First-principles data

- amorphous Hf0.57La0.43O0.91N0.58: r2SCAN+rVV10 (remark: a learned potential made the glass; this method failed its lab check; its conductivities tend to be low) Allen–Feldman thermal conductivity κAF at 300 K 0.736 W/m·K, thermal diffusivity coefficient at 300 K 0.336 mm²/s
- amorphous HfO2–ZrO2–Al2O3–La2O3 (60 mol% HfO2, 28.9 mol% ZrO2, 8.3 mol% Al2O3, 2.8 mol% La2O3): r2SCAN+rVV10 (remark: a learned potential made the glass; this method failed its lab check; its conductivities tend to be low) Allen–Feldman thermal conductivity κAF at 300 K 0.857 W/m·K, thermal diffusivity coefficient at 300 K 0.342 mm²/s
- amorphous In2O3-Ga2O3 (molar ratio 65:35): r2SCAN+rVV10 (remark: a learned potential made the glass; this method failed its lab check; its conductivities tend to be low) Allen–Feldman thermal conductivity κAF at 300 K 0.785 W/m·K, thermal diffusivity coefficient at 300 K 0.311 mm²/s
- amorphous Zr54La46 oxynitride with 11% N: r2SCAN+rVV10 (remark: a learned potential made the glass; this method failed its lab check; its conductivities tend to be low) Allen–Feldman thermal conductivity κAF at 300 K 0.812 W/m·K, thermal diffusivity coefficient at 300 K 0.360 mm²/s
- amorphous Hf0.51Al0.49O0.99N0.51: r2SCAN+rVV10 (remark: a learned potential made the glass; this method failed its lab check; its conductivities tend to be low) Allen–Feldman thermal conductivity κAF at 300 K 0.819 W/m·K, thermal diffusivity coefficient at 300 K 0.334 mm²/s
- amorphous Si0.6Al0.23Ca0.17O0.54N0.78: r2SCAN+rVV10 (remark: a learned potential made the glass; this method failed its lab check; its conductivities tend to be low) Allen–Feldman thermal conductivity κAF at 300 K 1.11 W/m·K, thermal diffusivity coefficient at 300 K 0.526 mm²/s